DFT results

r2SCAN+rVV10 run on BaSr2MgSe4 (space group Cmcm, No. 63) finished: formation energy per atom = -2.12 eV/atom
r2SCAN run on Tl3DyAs2O6 (space group P-3m1) finished: formation energy per atom = -1.71 eV/atom